{"compound": "RbPb2NpCl8", "space_group": "P2/m", "method": "r2SCAN+U", "absolute difference between majority- and minority-spin VBM energies [eV]": 1.45, "spin splitting between the conduction band edges [eV]": 0.02}
{"compound": "Cs2NiO2", "space_group": "I4/mmm", "method": "r2SCAN+U", "mass per unit volume [g/cc]": 4.50, "E_compound − E_competing phases [meV per atom]": -33}
{"compound": "tetragonal Cs2CdSnSe4", "space_group": "#121", "method": "r2SCAN+rVV10", "E_f [eV/atom]": -1.02}
{"compound": "monoclinic Zn5Ni24CrO30", "space_group": "#12", "method": "r2SCAN+U", "max. atomic moment [μB]": 3.05, "μ_0M_s [T]": 0.08, "FM stabilisation energy against the most favourable competing order [meV per magnetic atom]": -82.9}